[SevenNet-0 (machine-learned potential)] CaYAl2Si2 (C2/m): conventional cell volume (12 atoms) = 255.6 Å³
[GGA-PBEsol] rock-salt lanthanum arsenide (Fm-3m, cubic): conventional cell volume = 228.0 Å³, number of atoms in the cell = 8, volume per atom = 28.50 Å³
[r²SCAN] Pd2ThLu (Amm2, orthorhombic): conventional cell volume (Z = 2) = 181.9 Å³, volume per atom = 22.74 Å³
[GGA-PBE] Al3Ba3SiGe2 (R32, rhombohedral): conventional cell volume (hexagonal axes) = 770.7 Å³, number of atoms in the cell = 27
[r²SCAN+rVV10] AlRh7 (Fm-3m, cubic): conventional cell volume = 435.5 Å³, number of formula units Z = 4
[PET-OMat-S (machine-learned potential)] TaNi2Ga (Fm-3m): conventional cell volume (16 atoms) = 213.4 Å³
[vdW-DF-cx] BeSiP2 (R3m, rhombohedral): conventional cell volume (hexagonal axes, 12 atoms) = 202.3 Å³
[GGA-PBE] BiSrO2Br (Cmcm, orthorhombic): conventional cell volume (20 atoms) = 443.1 Å³
[GGA-PBEsol] Co3Nb2TaGe2Si (Amm2, orthorhombic): conventional cell volume (Z = 2) = 243.5 Å³
[r²SCAN] KB3Se5 (Pna2_1, orthorhombic): conventional cell volume = 871.2 Å³, number of formula units Z = 4
[HSE06] La2GaTe (R-3m): conventional cell volume (hexagonal axes) = 391.5 Å³, number of formula units Z = 3, volume per atom = 32.63 Å³
[r²SCAN+U] VHfF6 (Fm-3m, cubic): conventional cell volume (Z = 4) = 539.8 Å³
[r²SCAN] Sn2Sr8Se3S (C2/m, monoclinic): conventional cell volume = 997.6 Å³, number of formula units Z = 2
[PET-OMAD-S (machine-learned potential)] α-lithium gallate: conventional cell volume (hexagonal axes, 12 atoms) = 106.1 Å³, volume per atom = 8.843 Å³
[MACE-MPA-0 (machine-learned potential)] Sn3Zr6N2 (C2/m, monoclinic): conventional cell volume (Z = 2) = 420.9 Å³, volume per atom = 19.13 Å³
[r²SCAN] BiCs2H (I4mm, tetragonal): conventional cell volume (8 atoms) = 404.5 Å³